When Y6NiI10 [P-1, No. 2] is calculated with r²SCAN+rVV10 shifted to the HSE06 gap, the computed onset above band gap is 0.12 eV, the onset of direct absorption at 10 per μm is 1.18 eV, the direct absorption at 589 nm is 1.6 per μm and the efficiency of an ideal solar cell 0.5 μm thick by direct absorption is 25.5 %.

When Rb3Sr2PtO6 [C2/m, No. 12] is calculated with r²SCAN shifted to the HSE06 gap, the computed onset above band gap is 0.00 eV, the onset of direct absorption at 10 per μm is 1.30 eV and the efficiency of an ideal solar cell 0.5 μm thick by direct absorption is 28.4 %.